Formula	Space group	System	Functional	Magnetic-ion PDOS normalized to the total DOS at the poorer DMFT gap edge (0 when the gap is absent or determined by a wide band) [%]	Electronic heat capacity coefficient by DMFT [mJ/(mol K²)]
HfFe4As2	P42/mnm, no. 136	-	PBEsol+DMFT at 600 K with a fixed double counting	0.00	111.3
Ti2NbTl	P4/mmm	-	PBEsol+DMFT at 600 K with a fixed double counting	0.00	11.36
YZrCo6B4	Pmmm, no. 47	-	r2SCAN+DMFT at 600 K with a fixed double counting	0.00	17
VSn2	Fddd	-	PBEsol+DMFT at 600 K with a fixed double counting	0.00	9.21
V3Mn5NiGa3	I-4m2	double counting: fixed, bands: r2scan, kelvin: 600	r2SCAN+DMFT at 600 K with a fixed double counting	0.00	66
V3CrFe2	P-3m1, no. 164	double counting: fixed, bands: pbesol, kelvin: 600	PBEsol+DMFT at 600 K with a fixed double counting	0.00	37.2
Ca2NiC2	C2/c, no. 15	-	PBEsol+DMFT at 600 K with a fixed double counting	0.00	7.20